According to TM, AlMgZr8 [P4/m, No. 83] has a conventional cell volume (10 atoms) of 219.4 Å³.
At the HSE06 hybrid DFT level, NbHfC2 [P-6m2, No. 187] shows a conventional cell volume of 55.05 Å³ and a number of atoms in the cell of 4.